Calculated properties

Within r2SCAN+rVV10, Cs5NbS4Br2 (Amm2) is found to have a Nb-site Vzz of 1.32 ×10²¹ V/m², a Nb-site field-gradient asymmetry parameter of 0.39, a modulus of the niobium nuclear quadrupole coupling e²Qq/h of 10.2 MHz, a highest Nb NQR frequency of 1.68 MHz, a Br-site Vzz of -3.86 ×10²¹ V/m² and a Br-site field-gradient asymmetry parameter of 0.34.
Within r2SCAN+rVV10, K2SiAs2 (Ibam) is found to have an As-site Vzz of -16.4 ×10²¹ V/m², an As-site field-gradient asymmetry parameter of 0.92, a modulus of the arsenic nuclear quadrupole coupling e²Qq/h of 124 MHz and a highest As NQR frequency of 70.0 MHz.
Nb3CoAl3Si2 (P-62m) was studied in r2SCAN meta-GGA, where its Si-site Vzz equals -1.37 ×10²¹ V/m² and its Si-site field-gradient asymmetry parameter equals 0.00.
Within r2SCAN meta-GGA, Ca2LaCu2Zn2Si4 (Immm) is found to have a Zn-site Vzz of -2.38 ×10²¹ V/m², a Zn-site field-gradient asymmetry parameter of 0.38, a modulus of the zinc nuclear quadrupole coupling e²Qq/h of 7.02 MHz and a highest Zn NQR frequency of 2.05 MHz.
Within r2SCAN meta-GGA, CrNi3Pd4 (C2/m) is found to have a Cr-site Vzz of 0.27 ×10²¹ V/m², a Cr-site field-gradient asymmetry parameter of 0.90, a modulus of the chromium nuclear quadrupole coupling e²Qq/h of 0.977 MHz and a highest Cr NQR frequency of 0.550 MHz.
Within r2SCAN meta-GGA, La6Ir3P (P2_1/m) is found to have a P-site Vzz of 1.49 ×10²¹ V/m² and a P-site field-gradient asymmetry parameter of 0.11.
BaZrZn4 (P6/mmm) was studied in r2SCAN meta-GGA, where its Ba-site Vzz equals -19.9 ×10²¹ V/m², its Ba-site field-gradient asymmetry parameter equals 0.00, its modulus of the barium nuclear quadrupole coupling e²Qq/h equals 114 MHz, its highest Ba NQR frequency equals 56.8 MHz, its Zr-site Vzz equals 0.95 ×10²¹ V/m² and its Zr-site field-gradient asymmetry parameter equals 0.00.
Ba2Pd3PtSn4 (P-4m2) was studied in r2SCAN meta-GGA, where its Ba-site Vzz equals -1.05 ×10²¹ V/m², its Ba-site field-gradient asymmetry parameter equals 0.40, its modulus of the barium nuclear quadrupole coupling e²Qq/h equals 6.01 MHz and its highest Ba NQR frequency equals 3.08 MHz.